Zn2TiO4 (P4322), Ti on Zn's site, site 4a at 0 0.24 0, in the growth that favours it most; r²SCAN with HSE06 band edges (remark: further charges may be stable); formation energy in the +2 charge state with the Fermi level at the valence band maximum: -6.07 eV; formation energy in the +1 charge state with the Fermi level at the valence band maximum: -2.83 eV
Ga3Ru4Sc (Pmmm, orthorhombic); r2SCAN; C_abs/V of a small sphere in water (400–700 nm): 15 μm²/μm³; C_abs/V of a small sphere in water (700–1350 nm): 7.9 μm²/μm³
CdMg2S4Zn (I-42m, tetragonal), Zn vacancy; DD-RSH-CAM (remark: further charges may be stable); ε(4+/3+) − Ev: 0.49 eV; Ec − ε(4+/3+): 3.81 eV; ε(3+/2+) − Ev: 0.50 eV; Ec − ε(3+/2+): 3.80 eV; ε(2+/0) − Ev: 1.44 eV; Ec − ε(2+/0): 2.87 eV
In2BiTe (R-3m); PET-OMat-S (machine-learned potential); G_VRH: 11.84 GPa; VRH-averaged elastic modulus E: 32.47 GPa; C11: 57.55 GPa; C12: 31.04 GPa; C13: 36.00 GPa; C33: 56.06 GPa
monocalcium aluminate (CaAl2O4) (P2_1/m, monoclinic), O vacancy diffusion, ion charge: -2, path: the easiest; r²SCAN on a learned potential's paths; migration energy: 1.08 eV
Cl3OP (Pmn2_1, orthorhombic), at 3 GPa; G0W0+BSE; lowest direct exciton binding energy: 2.226 eV; lowest optically allowed excitonic transition energy: 7.273 eV; threshold energy for strong absorption (10 per micrometer): 7.160 eV; 589 nm reflectivity: 6.515 %; refractive index at 589 nm: 1.685
magnesium pyrovanadate (Mg2V2O7) (C2/m, monoclinic); r2SCAN; electron density-of-states effective mass: 8.9 m0; NC (300 K): 6.7e+20 cm⁻³; energy separation to the next conduction band: 0.02 eV; effective hole mass: 2.8 m0; valence-band density-of-states effective mass: 3.5 m0; effective valence band density of states (300 K): 1.6e+20 cm⁻³
MoO8W2 (Amm2, orthorhombic), N incorporated on the O sublattice (site 2 of 6), 6.25% N; PBEsol+DMFT; largest screened d-shell local moment in the paramagnetic phase: 0.179 μB; maximum instantaneous local moment of a d shell: 1.600 μB